{"formula": "B2 AlRu", "xc": "PBE", "unit-cell volume [Å³]": 27.10, "number of atoms in the cell": 2}
{"formula": "LaFeSi3", "sg": "Fmm2", "xc": "rev-vdW-DF2+U", "unit-cell volume [Å³]": 339.4, "number of atoms in the cell": 20}
{"formula": "LiCsTeO₄", "sg": "F4̄3m, no. 216", "xc": "SevenNet-l3i5 (machine-learned potential)", "unit-cell volume [Å³]": 667.0, "number of atoms in the cell": 28}
{"formula": "NiTe", "sg": "Cmcm, no. 63", "xc": "HSE06", "unit-cell volume (Z = 4) [Å³]": 153.0}
{"formula": "Li₂SiTeO₆", "sg": "R3, no. 146", "xc": "PBE0+SOC", "unit-cell volume (hexagonal axes) [Å³]": 296.4, "number of atoms in the cell": 30}
{"formula": "AlScB₂N₄", "sg": "Pm, no. 6", "xc": "PBE", "unit-cell volume [Å³]": 78.22, "number of formula units Z": 1}
{"formula": "SeSCl₂", "sg": "R3, no. 146", "xc": "r2SCAN+D4", "unit-cell volume (hexagonal axes) [Å³]": 1339, "number of atoms in the cell": 36}
{"formula": "gamma′-NiFe₃N", "xc": "LDA", "remark": "doubtful", "unit-cell volume (5 atoms) [Å³]": 48.24}
{"formula": "PbLi₄Sb₂", "sg": "R3̄m, no. 166", "xc": "PET-MAD-S 1.6 (machine-learned potential)", "unit-cell volume (hexagonal axes) [Å³]": 470.0, "number of formula units Z": 3}
{"formula": "Nb₂YK₃O₈", "sg": "P3̄m1, no. 164", "xc": "SevenNet-l3i5 (machine-learned potential)", "unit-cell volume [Å³]": 259.7, "number of formula units Z": 1, "volume per atom [Å³]": 18.55}
{"formula": "V₂TiHfO₈", "sg": "C222, no. 21", "xc": "rSCAN", "unit-cell volume [Å³]": 280.1, "number of formula units Z": 2}
{"formula": "TlPS₂Se₂", "sg": "P1, no. 1", "xc": "B1WC", "unit-cell volume [Å³]": 156.6, "number of formula units Z": 1}
{"formula": "NbHf₃O₈", "sg": "Cmmm, no. 65", "xc": "WC", "unit-cell volume [Å³]": 253.3, "number of atoms in the cell": 24}
{"formula": "SnSb₂Te₄", "sg": "R3̄m, no. 166", "xc": "rVV10", "unit-cell volume (hexagonal axes) [Å³]": 715.5, "number of atoms in the cell": 21}
{"formula": "BaS", "sg": "P63/mmc", "xc": "PBEsol", "unit-cell volume (Z = 2) [Å³]": 127.4, "volume per atom [Å³]": 31.84}
{"formula": "WOCl4", "sg": "I4", "xc": "LDA", "unit-cell volume [Å³]": 252.6, "number of atoms in the cell": 12, "volume per atom [Å³]": 21.05}
{"formula": "La₂C₂Se", "sg": "C2/c, no. 15", "xc": "HSE06", "unit-cell volume [Å³]": 434.2, "number of atoms in the cell": 20}
{"formula": "rock-salt SrS", "sg": "Fm-3m", "xc": "PET-OMat-S (machine-learned potential)", "unit-cell volume (8 atoms) [Å³]": 222.8, "volume per atom [Å³]": 27.85}
{"formula": "ZnCa₂Te₃", "sg": "P6₃22, no. 182", "xc": "PBEsol", "unit-cell volume (Z = 2) [Å³]": 347.2}
{"formula": "Sn₂TeS₂", "sg": "C2/m, no. 12", "xc": "r2SCAN+rVV10", "unit-cell volume (Z = 4) [Å³]": 521.6}
{"formula": "HfZrN", "sg": "Pmn21", "xc": "PBEsol", "unit-cell volume (6 atoms) [Å³]": 92.21}
{"formula": "LiGaSb", "sg": "P63/mmc", "xc": "PET-OMAD-S (machine-learned potential)", "unit-cell volume (6 atoms) [Å³]": 121.4}
{"formula": "AlGaSb₂", "sg": "P4̄m2, no. 115", "xc": "PBEsol", "unit-cell volume [Å³]": 115.8, "number of formula units Z": 1}
{"formula": "Bi₂NiRbCs", "sg": "Cmcm, no. 63", "xc": "PET-OMat-S+D3(BJ) (machine-learned potential)", "unit-cell volume (Z = 4) [Å³]": 713.2}
{"formula": "FeSi-type CoSi", "xc": "r2SCAN", "unit-cell volume (8 atoms) [Å³]": 84.24}
{"formula": "α-Ga₄GeO₈", "sg": "C2/m, no. 12", "xc": "r2SCAN+rVV10", "unit-cell volume (26 atoms) [Å³]": 279.8}
{"formula": "Ag₃As₂O₈", "sg": "P1̄, no. 2", "xc": "r2SCAN", "unit-cell volume [Å³]": 182.1, "number of atoms in the cell": 13}
{"formula": "In₂SnTi₅O₂", "sg": "I4/mmm, no. 139", "xc": "HISS", "unit-cell volume [Å³]": 316.7, "number of atoms in the cell": 20, "volume per atom [Å³]": 15.84}
{"formula": "Sn₂Os₂Ho", "sg": "I4/mmm, no. 139", "xc": "PBEsol", "unit-cell volume (10 atoms) [Å³]": 210.8, "volume per atom [Å³]": 21.08}
{"formula": "NOF", "sg": "Pnma, no. 62", "xc": "r2SCAN+rVV10", "unit-cell volume (Z = 4) [Å³]": 154.9, "volume per atom [Å³]": 12.91}
{"formula": "ordered Mg₅Al₀.₅In₁.₅", "sg": "Cm, no. 8", "xc": "PET-MAD-S 1.6 (machine-learned potential)", "unit-cell volume [Å³]": 628.3, "number of atoms in the cell": 28}
{"formula": "Ni₃V₅Hf₂", "sg": "P2/m, no. 10", "xc": "r2SCAN", "unit-cell volume [Å³]": 420.3, "number of atoms in the cell": 30}